r2SCAN+rVV10 gives rubidium gadolinium manganese sulfide (RbGdMnS$_{3}$) (Cmcm, orthorhombic) a unit cell volume (24 atoms) of 627.4 Å³ and a volume per atom of 26.14 Å³.
r²SCAN predicts that Sr2HfNbO6 (strontium hafnium niobium oxide) (C2/m) has a unit cell volume of 268.2 Å³ and a number of formula units Z of 2.
r²SCAN gives Ti$_{4}$GeSb$_{7}$ (Pm, monoclinic) a unit cell volume (Z = 1) of 254.2 Å³ and a volume per atom of 21.18 Å³.
r²SCAN predicts that Er$_{2}$Ru$_{2}$Pb intermetallic (Cmmm, orthorhombic) has a unit cell volume of 226.1 Å³ and a number of formula units Z of 2.